With r2SCAN, we obtain for Lu2FeCo3 (space group P4332, No. 212) a net magnetic moment per f.u. of 5.71 μB.

Calculations on SnHfReS6 (space group P3m1) with LDA (remark: another spin order may be lower) yield a net magnetic moment per f.u. of 0.70 μB.

Calculations on BeClF (space group P41) with r²SCANh yield a net magnetic moment per f.u. of 0.00 μB.

With SCAN, we obtain for Cu2MnGeS4 (space group I-42m) (remark: other calculations of this phase find no net moment) a net magnetic moment per f.u. of 5.00 μB.

With r²SCAN+D4, we obtain for BiBr2Cl (space group C2/m) a net magnetic moment per f.u. of 0.00 μB.

With r2SCAN, we obtain for Cr3CoB2 (space group Fmm2) a net magnetic moment per f.u. of 0.00 μB.

With r2SCAN, we obtain for Sr3Ti4V2O15 (space group P1, No. 1) (remark: another spin order may be lower) a net magnetic moment per f.u. of 1.99 μB.

With vdW-DF-cx, we obtain for hexagonal GeSb4Te7 a net magnetic moment per f.u. of 0.00 μB.